| crystal | symmetry | theory | result |
|---|---|---|---|
| monoclinic C7H7CuINO2 | #14 | r2SCAN+rVV10 | modulus of rigidity (G) 7.3 GPa; Young's modulus E 18.9 GPa; Poisson's ratio 0.29; theoretical density 2.56 g/cm3; B 13.5 GPa; universal anisotropy factor AU 1.9 |
| tetragonal BiYLa | #129 | r2SCAN+rVV10 | modulus of rigidity (G) 28.5 GPa; Young's modulus E 73.0 GPa; Poisson's ratio 0.28; theoretical density 7.47 g/cm3; B 55.9 GPa; universal anisotropy factor AU 0.38 |
| Ca4La2Bi3O2 | I4/mmm | r2SCAN+rVV10 | modulus of rigidity (G) 34.5 GPa; Young's modulus E 85.4 GPa; Poisson's ratio 0.24; theoretical density 6.20 g/cm3; B 54.6 GPa; universal anisotropy factor AU 0.73 |
| cubic Co2LiSi | #225 | r²SCAN | modulus of rigidity (G) 136 GPa; Young's modulus E 331 GPa |